First-principles data

PET-OMat-S (machine-learned potential) gives Cd3MgSTe3 (space group R3m) a G_Hill of 13.49 GPa, a Young's modulus (Voigt–Reuss–Hill average) of 36.11 GPa, a C11 of 58.33 GPa, a C12 of 27.84 GPa, a C13 of 24.14 GPa and a C33 of 66.31 GPa. MACE-MPA-0 (machine-learned potential) predicts that Al2Cr (space group I41/amd) has a G_Hill of 52.65 GPa, a Young's modulus (Voigt–Reuss–Hill average) of 131.4 GPa, a C11 of 125.0 GPa, a C12 of 79.08 GPa, a C13 of 65.32 GPa and a C33 of 116.7 GPa. MACE-MPA-0 (machine-learned potential) gives AgAl6CuW4 (space group C2/m) a G_Hill of 62.55 GPa, a Young's modulus (Voigt–Reuss–Hill average) of 168.5 GPa, a Hill-averaged Poisson ratio of 0.347, an aggregate compressional wave velocity V_P of 5.169 km s⁻¹, an isotropic aggregate V_S of 2.501 km s⁻¹ and a θ_D from the mean sound velocity of 340.9 K. PET-OMat-S+D3(BJ) (machine-learned potential) predicts that BeNaSb (space group P4/nmm) has a G_Hill of 20.90 GPa, a Young's modulus (Voigt–Reuss–Hill average) of 53.91 GPa, a C11 of 89.83 GPa, a C12 of 21.93 GPa, a C13 of 25.05 GPa and a C33 of 64.79 GPa. optPBE-vdW gives AsCaCd2Sb (space group P3m1) a G_Hill of 22.08 GPa, a Young's modulus (Voigt–Reuss–Hill average) of 56.65 GPa, a C11 of 79.45 GPa, a C12 of 32.36 GPa, a C13 of 25.02 GPa and a C33 of 69.57 GPa.